Simulation summary

According to r2SCAN, LiYSe2 (R-3m) has a phonon contribution to the entropy (T = 50 K) of 14.4 J/(mol K), a phonon contribution to the entropy (T = 100 K) of 50.0 J/(mol K), a phonon contribution to the entropy (T = 200 K) of 106.4 J/(mol K), a phonon contribution to the entropy (T = 298 K) of 143.6 J/(mol K), a phonon contribution to the entropy (T = 600 K) of 211.6 J/(mol K) and a phonon contribution to the entropy (T = 1000 K) of 262.4 J/(mol K).

At the r2SCAN+rVV10 level, BaP3 (C2/m, #12) shows a phonon contribution to the entropy (T = 50 K) of 14.8 J/(mol K), a phonon contribution to the entropy (T = 100 K) of 41.6 J/(mol K), a phonon contribution to the entropy (T = 200 K) of 86.8 J/(mol K), a phonon contribution to the entropy (T = 298 K) of 120.0 J/(mol K), a phonon contribution to the entropy (T = 600 K) of 185.2 J/(mol K) and a phonon contribution to the entropy (T = 1000 K) of 235.2 J/(mol K).

According to r2SCAN+U, SrMo3(BO3)4 (P1, #1) has a phonon contribution to the entropy (T = 50 K) of 18 J/(mol K), a phonon contribution to the entropy (T = 100 K) of 74 J/(mol K), a phonon contribution to the entropy (T = 200 K) of 200 J/(mol K), a phonon contribution to the entropy (T = 298 K) of 312 J/(mol K), a phonon contribution to the entropy (T = 600 K) of 574 J/(mol K) and a phonon contribution to the entropy (T = 1000 K) of 802 J/(mol K).

According to r2SCAN, YScW2N6 (C2/c, #15) has a phonon contribution to the entropy (T = 50 K) of 14 J/(mol K), a phonon contribution to the entropy (T = 100 K) of 50 J/(mol K), a phonon contribution to the entropy (T = 200 K) of 128 J/(mol K), a phonon contribution to the entropy (T = 298 K) of 194 J/(mol K), a phonon contribution to the entropy (T = 600 K) of 338 J/(mol K) and a phonon contribution to the entropy (T = 1000 K) of 457 J/(mol K).

At the r2SCAN level, Ba2LaRuO6 (C2/m, #12) shows a phonon contribution to the entropy (T = 50 K) of 31 J/(mol K), a phonon contribution to the entropy (T = 100 K) of 90 J/(mol K), a phonon contribution to the entropy (T = 200 K) of 193 J/(mol K), a phonon contribution to the entropy (T = 298 K) of 271 J/(mol K), a phonon contribution to the entropy (T = 600 K) of 429 J/(mol K) and a phonon contribution to the entropy (T = 1000 K) of 553 J/(mol K).

According to r2SCAN, InGeF7 (P21) has a phonon contribution to the entropy (T = 50 K) of 13.5 J/(mol K), a phonon contribution to the entropy (T = 100 K) of 52.2 J/(mol K), a phonon contribution to the entropy (T = 200 K) of 133.2 J/(mol K), a phonon contribution to the entropy (T = 298 K) of 199.8 J/(mol K), a phonon contribution to the entropy (T = 600 K) of 339.3 J/(mol K) and a phonon contribution to the entropy (T = 1000 K) of 450.0 J/(mol K).

At the r2SCAN level, CuMgO2 (I41/amd, #141) shows a phonon contribution to the entropy (T = 50 K) of 2.4 J/(mol K), a phonon contribution to the entropy (T = 100 K) of 12.8 J/(mol K), a phonon contribution to the entropy (T = 200 K) of 42.4 J/(mol K), a phonon contribution to the entropy (T = 298 K) of 70.4 J/(mol K), a phonon contribution to the entropy (T = 600 K) of 130.8 J/(mol K) and a phonon contribution to the entropy (T = 1000 K) of 179.6 J/(mol K).

At the r2SCAN level, CsLiSeO4 (P31c) shows a phonon contribution to the entropy (T = 50 K) of 29.4 J/(mol K), a phonon contribution to the entropy (T = 100 K) of 70.7 J/(mol K), a phonon contribution to the entropy (T = 200 K) of 134.4 J/(mol K), a phonon contribution to the entropy (T = 298 K) of 182.7 J/(mol K), a phonon contribution to the entropy (T = 600 K) of 286.3 J/(mol K) and a phonon contribution to the entropy (T = 1000 K) of 370.3 J/(mol K).

According to r2SCAN, Zn2SiO5 (Imm2, #44) has a phonon contribution to the entropy (T = 50 K) of 12.0 J/(mol K), a phonon contribution to the entropy (T = 100 K) of 42.4 J/(mol K), a phonon contribution to the entropy (T = 200 K) of 102.4 J/(mol K), a phonon contribution to the entropy (T = 298 K) of 152.8 J/(mol K), a phonon contribution to the entropy (T = 600 K) of 265.6 J/(mol K) and a phonon contribution to the entropy (T = 1000 K) of 360.0 J/(mol K).

According to r2SCAN, PbAl2S4 (Cccm, #66) has a phonon contribution to the entropy (T = 50 K) of 35.0 J/(mol K), a phonon contribution to the entropy (T = 100 K) of 79.8 J/(mol K), a phonon contribution to the entropy (T = 200 K) of 156.1 J/(mol K), a phonon contribution to the entropy (T = 298 K) of 212.8 J/(mol K), a phonon contribution to the entropy (T = 600 K) of 325.5 J/(mol K) and a phonon contribution to the entropy (T = 1000 K) of 413.0 J/(mol K).

At the r2SCAN level, Y2RuO6 (P21/c, #14) shows a phonon contribution to the entropy (T = 50 K) of 12.6 J/(mol K), a phonon contribution to the entropy (T = 100 K) of 45.9 J/(mol K), a phonon contribution to the entropy (T = 200 K) of 117.9 J/(mol K), a phonon contribution to the entropy (T = 298 K) of 180.0 J/(mol K), a phonon contribution to the entropy (T = 600 K) of 315.9 J/(mol K) and a phonon contribution to the entropy (T = 1000 K) of 425.7 J/(mol K).

According to r2SCAN+rVV10, Rb2AuBi (Cmcm, #63) has a phonon contribution to the entropy (T = 50 K) of 66.8 J/(mol K), a phonon contribution to the entropy (T = 100 K) of 124.8 J/(mol K), a phonon contribution to the entropy (T = 200 K) of 190.4 J/(mol K), a phonon contribution to the entropy (T = 298 K) of 229.6 J/(mol K), a phonon contribution to the entropy (T = 600 K) of 299.2 J/(mol K) and a phonon contribution to the entropy (T = 1000 K) of 350.0 J/(mol K).

At the r2SCAN level, Th(SO4)(OH)2 (Pnma, #62) shows a phonon contribution to the entropy (T = 50 K) of 17 J/(mol K), a phonon contribution to the entropy (T = 100 K) of 52 J/(mol K), a phonon contribution to the entropy (T = 200 K) of 118 J/(mol K), a phonon contribution to the entropy (T = 298 K) of 174 J/(mol K), a phonon contribution to the entropy (T = 600 K) of 302 J/(mol K) and a phonon contribution to the entropy (T = 1000 K) of 411 J/(mol K).

At the r2SCAN level, Ga2Al3O8 (C2/m) shows a phonon contribution to the entropy (T = 50 K) of 5 J/(mol K), a phonon contribution to the entropy (T = 100 K) of 30 J/(mol K), a phonon contribution to the entropy (T = 200 K) of 107 J/(mol K), a phonon contribution to the entropy (T = 298 K) of 185 J/(mol K), a phonon contribution to the entropy (T = 600 K) of 369 J/(mol K) and a phonon contribution to the entropy (T = 1000 K) of 525 J/(mol K).

At the r2SCAN level, Sr4RhNbO8 (Cmmm, #65) shows a phonon contribution to the entropy (T = 50 K) of 25 J/(mol K), a phonon contribution to the entropy (T = 100 K) of 94 J/(mol K), a phonon contribution to the entropy (T = 200 K) of 228 J/(mol K), a phonon contribution to the entropy (T = 298 K) of 333 J/(mol K), a phonon contribution to the entropy (T = 600 K) of 550 J/(mol K) and a phonon contribution to the entropy (T = 1000 K) of 722 J/(mol K).

Experiment gives PbBr2 (Pnma) a standard entropy of 161.5 J/(mol K) (orthorhombic, 298 K). According to r2SCAN+rVV10, cotunnite-type lead bromide (PbBr2) has a phonon contribution to the entropy (T = 50 K) of 36.9 J/(mol K), a phonon contribution to the entropy (T = 100 K) of 77.1 J/(mol K), a phonon contribution to the entropy (T = 200 K) of 125.4 J/(mol K), a phonon contribution to the entropy (T = 298 K) of 154.8 J/(mol K), a phonon contribution to the entropy (T = 600 K) of 206.7 J/(mol K) and a phonon contribution to the entropy (T = 1000 K) of 244.8 J/(mol K).